According to HSE06, Ba4Fe3O10 [Cmce] has a sizes of the largest moments within atomic spheres (Fe) of 3.36 μB.